Simulation summary

crystal & symmetry & case & method & remark & result \\
\hline
amorphous SiN (atomic ratio Si:N = 42.9:57.1) & - & titanium interstitial defect, mean of the individual site values & HSE06 & this method missed its lab check in oxides; a learned potential made the glass & vertical level above valence band (charge +1 to 0) 3.22 eV; vertical level below conduction band (charge +1 to 0) 0.99 eV; vertical level above valence band (charge 0 to +1) 1.91 eV; vertical level below conduction band (charge 0 to +1) 2.25 eV \\
MgPd$_{4}$PtSb & #123 & - & r²SCAN & - & plasma frequency 4.68 eV; rms Fermi velocity 7.49 ×10⁵ m/s; resistivity times mean free path 17.6 ×10⁻¹⁶ Ω m²; lowest plasma frequency 4.24 eV; highest plasma frequency 5.46 eV; resistivity times mean free path along best axis 13.6 ×10⁻¹⁶ Ω m² \\
C$_{14}$H$_{6}$BiClN$_{2}$O$_{4}$ & #2 & - & HSE06 & - & calculated least direct gap 3.29 eV; calculated band gap with spin-orbit coupling 3.19 eV; calculated least direct gap with spin-orbit coupling 3.25 eV \\
LiNbO3-type ZnTiO$_{3}$ & #161 & electrons as charge carriers & HSE06 + SOC & - & highest power factor over relaxation time (300 K) 45 ×10¹⁰ W/(m K² s); highest power factor over relaxation time (600 K) 54 ×10¹⁰ W/(m K² s); highest power factor over relaxation time (900 K) 52 ×10¹⁰ W/(m K² s) \\